Computed values

TiBC (P6$_{3}$/mmc) by r2SCAN+D3(BJ)-ATM -> unit cell volume (6 atoms) 48.26 Å³, volume per atom 8.044 Å³
GaAsSe$_{4}$ (P$\bar{4}$2c) by DFT (LDA) (remark: doubtful: it relaxed to a cell whose proportions differ from the given one's by over 8%) -> unit cell volume 330.7 Å³, number of atoms in the cell 12
Li$_{3}$GeAs$_{3}$Te$_{7}$ (P1) by DFT-r2SCAN -> unit cell volume (14 atoms) 385.1 Å³, volume per atom 27.51 Å³
LaYC (Pmmn) by r2SCAN+rVV10 -> unit cell volume 152.7 Å³, number of formula units Z 2
Hf$_{6}$CoGa$_{2}$ (P$\bar{6}$2m) by DFT-r2SCAN -> unit cell volume (Z = 1) 171.7 Å³
orthorhombic antiperovskite Sr$_{3}$SiO by MACE-MPA-0 (machine-learned potential) -> unit cell volume 512.8 Å³, number of atoms in the cell 20
Ba$_{3}$CoIrO$_{6}$ (C2/c) by PBE+U -> unit cell volume 689.5 Å³, number of formula units Z 4, volume per atom 15.67 Å³
MgSnSi$_{2}$O$_{7}$ (C2) by MACE-MPA-0 (machine-learned potential) -> unit cell volume (Z = 2) 255.9 Å³, volume per atom 11.63 Å³